Calculated properties

Crystal  Space group  Functional  Remark  Result
DyRh3Si2  P6/mmm, No. 191  r2SCAN + SOC  The undoped crystal's own electrons and holes change the coefficient by 10 μV/K or more up to 10²¹ per cm³ at 300 K, up to 10²¹ at 600 K and up to 10²¹ at 900 K, and the second set's often at heavier doping and lower temperature too. Those values, of which some even have their sign reversed, hang on the overlap, and on giving electrons and holes the same relaxation time  intrinsic thermopower at 300 K with a scattering rate proportional to the density of states -2 uV/K; intrinsic thermopower at 600 K with a scattering rate proportional to the density of states -4 uV/K; intrinsic thermopower at 900 K with a scattering rate proportional to the density of states -8 uV/K
Sr2Zn2O2TeS  P3m1, No. 156  HSE06 + SOC  -  intrinsic thermopower at 900 K with a scattering rate proportional to the density of states -314 uV/K